Calculated properties

orthorhombic BaGa2O4 (barium gallate) (Cmc21); r2SCAN meta-GGA; unit cell volume (56 atoms) 855.1 Å³